DFT results

According to r2SCAN, Nb3As7 (Im-3m) has a maximum local magnetic moment of 0.19 μ_B, a μ_0M of 0.08 T, a spin polarization ratio at the Fermi energy (absolute value) of 6 % and a FM stabilisation energy against the most favourable competing order of 5 meV per magnetic atom.
According to r2SCAN+rVV10, CdMn3S4 (Pmn21) (remark: the magnetic order is undecided) has a maximum local magnetic moment of 4.18 μ_B, a μ_0M of 0.00 T and a FM stabilisation energy against the most favourable competing order of -131 meV per magnetic atom.